Computed values

We ran r2SCAN meta-GGA on tetragonal Fe<sub>4</sub>GaAl<sub>6</sub> (space group I4mm) and found that its calculated band gap is 0.00 eV.

We ran r2SCAN+rVV10 on hexagonal ScAl<sub>3</sub>C<sub>3</sub>(0001) with a cubic calcium(111) overlayer (remark: this method failed a lab check: work of separation) and found that its work of separation is 1.75 J/m².

When orthorhombic Hf<sub>2</sub>As (space group Pnnm) is calculated with r2SCAN meta-GGA, the states at the Fermi level per eV per atom of its element (Hf 5d) is 0.68, the states at the Fermi level per eV per atom of its element (As 4s) is 0.010 and the states at the Fermi level per eV per atom of its element (As 4p) is 0.065.

When Tl2SnIBrCl2 (space group I4mm) is calculated with r2SCAN+rVV10 shifted to the HSE06 gap, the calculated onset above band gap is 0.00 eV, the onset of direct absorption at 10 per μm is 2.80 eV, the direct absorption at 589 nm is 7.6 per μm and the efficiency of an ideal solar cell 0.5 μm thick by direct absorption is 26.3 %.

When orthorhombic Sr<sub>3</sub>Cu<sub>2</sub>Sn<sub>7</sub> (space group Cmmm) is calculated with r2SCAN meta-GGA, the width of hyperbolic range is 0.00 eV and the mean interband ε2 from 800 to 2500 nm is 50.

We ran r2SCAN meta-GGA on Ba5Rh2Zn5 (space group C2/m) and found that its states at the Fermi level per eV per atom of its element (Ba 5d) is 0.75, its states at the Fermi level per eV per atom of its element (Rh 4d) is 0.32 and its states at the Fermi level per eV per atom of its element (Zn 3d) is 0.006.

We ran r2SCAN+U on triclinic SnW<sub>3</sub>(PO<sub>4</sub>)<sub>6</sub> (space group P1) and found that its energy above hull is 5 meV/atom and its density is 4.35 g/cm³.

When ThCr2Si2-type BaZn<sub>2</sub>P<sub>2</sub> is calculated with r2SCAN meta-GGA, the mean Bader basin volume (Ba) is 26.4 Å³, the mean Bader basin volume (Zn) is 13.3 Å³ and the mean Bader basin volume (P) is 26.7 Å³.

We ran HSE06 hybrid DFT on interstitial Li in BiO(NO3) (space group Pcca) and found that its transition level above valence band (+1/0) is 3.39 eV and its transition level below conduction band (+1/0) is 0.71 eV.

When monoclinic Ba<sub>2</sub>NbF<sub>8</sub> (space group Cm) is calculated with r2SCAN and HSE06, the static dielectric constant is 9.8.

We ran DFT-LDA on hexagonal Hf<sub>4</sub>MgC<sub>2</sub>As (space group P-6m2) (-0.8% uniaxial strain along [0001]) and found that its density of states within about 0.2 eV of the Fermi level is 0.623 states/eV per atom.

We ran r2SCAN with HSE06 band edges on a tungsten-site vacancy in sanmartinite (ZnWO<sub>4</sub>) (remark: further charges may be stable) and found that its zero phonon line (hole capture at charge -2) is 2.30 eV, its relaxation energy (hole capture at charge -2) is 1.03 eV, its mean phonon energy (hole capture at charge -2) is 26 meV, its lower bound on the Huang Rhys factor (hole capture at charge -2) is 40.1, its classical barrier to nonradiative capture (hole capture at charge -2) is 0.39 eV and its emission peak if radiative (hole capture at charge -2) is 1.27 eV.